RbWOBr₄ [C2/m, monoclinic]
functional: HSE
calculated lowest direct bandgap: 1.21 eV

BaLa₃Al₂ [Pmc2₁, orthorhombic]
functional: r²SCAN
average volume of barium atoms by Bader partitioning: 29.8 Å^3
average volume of lanthanum atoms by Bader partitioning: 29.3 Å^3
average volume of aluminum atoms by Bader partitioning: 38.7 Å^3

HgGa4P4Se [R3m], at 300 K
functional: r²SCAN
lattice thermal conductivity κL: 4.5 W/(m K)
κL (isotopically pure): 4.6 W/(m K)
lattice thermal conductivity at a grain size of 100 nm: 3.5 W/(m K)
lattice component of thermal diffusivity: 2.6 mm²/s
constant-volume volumetric heat capacity ρc_v: 1.71 MJ/(m³ K)
Cv-weighted anharmonic phonon linewidth as % of frequency: 2.8

La7Ir5 [C2/m]
functional: r2SCAN, from the optical spectrum
Drude plasma frequency: 2.88 eV

LiGaSi₂O₆ clinopyroxene [C2/c, monoclinic], lithium vacancy
functional: r2SCAN with HSE06 band edges
remark: further charges may be stable; The perfect crystal gains by a distortion that a defect or a carrier set off in another calculation, so it is probably unstable at 0 K, and these numbers are for the undistorted form
(0/-) CTL above the VBM: 1.73 eV
(0/-) CTL below the CBM: 4.78 eV

Sc2NiGaSi5 [Amm2]
functional: anisotropic Eliashberg theory in r2SCAN
superconducting transition temperature from anisotropic Eliashberg theory in r2SCAN, including any correction for spin-orbit coupling: 2.5 K

a-SiZrON (39.7 at.% Si, 2.5 at.% Zr, 4 at.% O and 53.7 at.% N)
functional: r2SCAN+rVV10
remark: a learned potential made the glass; this method failed its lab check; its conductivities tend to be low
κAF at 100 K: 0.467 W/(m K)
κAF at 150 K: 0.776 W/(m K)
κAF at 200 K: 1.02 W/(m K)
κAF at 250 K: 1.21 W/(m K)
κAF at 400 K: 1.54 W/(m K)
κAF at 500 K: 1.66 W/(m K)

Fr2TlF3 [Cmcm]
functional: r²SCAN
formation energy from the elements: -2.48 eV per atom

NaErTi₂O₆ [Pmn2₁, orthorhombic]
functional: the study of doping limits (r2SCAN, against HSE06's band edges)
n-type doping limit below the CBM: 0.31 eV
p-type doping limit relative to the valence band maximum: 2.39 eV

CoNiPd₂As₂ [Ibam, orthorhombic]
functional: r²SCAN
interband ε2 at 3 eV: 15
interband ε2 at 5 eV: 5.3

Sr₂PdPt [R3m, rhombohedral], using the Sr₂PdCu cell parameters
functional: PBEsol+DMFT
maximum PM-phase persistent d-shell moment: 0.033 Bohr magnetons
largest instantaneous d-electron local moment: 0.556 Bohr magnetons
quasiparticle mass enhancement: 1.012

CoPt [P4/nmm], (001) surface, 7.2 Å film
functional: MEAM (force field)
surface energy per unit area: 2.23 J/m^2

Pm-3m TmIn3(111) on P63mc AlN(0001)A, fit 2
functional: r2SCAN+rVV10
d_min (film–substrate): 2.20 Å
dipole-induced potential shift at the interface: 1.25 eV

ZnGaAlO₄ [Imma, orthorhombic]
functional: r²SCAN
hole effective mass along the b axis: 1.4 m_0
mh* along c: 2.6 m_0
m*h,a: 2.6 m_0

wurtzite GaN [P63mc], Fe on Ga's site next to Zn on Ga's site
functional: HSE
Eb (positive means attraction) for (Fe(Ga)-Zn(Ga))× from Fe(Ga)× + Zn(Ga)×: 0.36 eV
Eb (positive means attraction) for (Fe(Ga)-Zn(Ga))′ from Fe(Ga)× + Zn(Ga)′: 0.04 eV

ZrPdGa [P6₃/mmc, hexagonal]
functional: r²SCAN
density of states at the Fermi level: 0.47 per eV per atom

Ti₂Nb₄Si₃C₃ [C2/c, monoclinic]
functional: r²SCAN
formation energy from the elements: -0.70 eV per atom

Ga₃AlPBi₃ [Pmm2, orthorhombic]
functional: PET-MAD-S 1.6 (machine-learned potential)
Debye temperature from elastic constants: 229.8 K

Cu₃NiO(PO₄)₂ [P2₁/c, monoclinic], neutral copper vacancy, Wyckoff position 4e at (0.26, 0.19, 0.25), Cu-rich limit
functional: r2SCAN+U
formation energy: 3.11 eV

LaIn3Bi2 [C2/c]
functional: r2SCAN+rVV10
La 5d PDOS at EF (states/eV/La atom): 0.77
La 4f PDOS at EF (states/eV/La atom): 0.13
In 5s PDOS at EF (states/eV/In atom): 0.096
In 5p PDOS at EF (states/eV/In atom): 0.31
Bi 6s PDOS at EF (states/eV/Bi atom): 0.049
Bi 6p PDOS at EF (states/eV/Bi atom): 0.32

Cu₂WO₄ [P1̄, triclinic], oxygen-site nitrogen, 2i site at (0.13, 0.66, 0.6)
functional: r2SCAN with HSE06 band edges
remark: further charges may be stable
unpaired-spin count for q = 0: 1
unpaired-spin count for q = -1: 0.00

SrP₅ [Pnma, orthorhombic]
functional: r²SCAN
interband ε2 at 0.5 eV: 5.2
interband ε2 at 0.75 eV: 4.7
interband ε2 at 1 eV: 11
interband ε2 at 1.25 eV: 9.5
interband ε2 at 1.5 eV: 8.4
interband ε2 at 2 eV: 10

ordered Cd₀.₅Zn₀.₅P₂ [P4₁, tetragonal]
functional: r2SCAN, on the structure from HSEsol, of the electrons alone, at long wavelengths
index of refraction computed with r²SCAN: 3.002
birefringence Δn (r2SCAN): 0.110

CuInTiSe₃ [P2₁/m, monoclinic]
functional: r²SCAN
Cu 3d PDOS at EF (states/eV/Cu atom): 0.005
In 5s PDOS at EF (states/eV/In atom): 0.011
In 5p PDOS at EF (states/eV/In atom): 0.006
Ti 3d PDOS at EF (states/eV/Ti atom): 0.17
Se 4p PDOS at EF (states/eV/Se atom): 0.014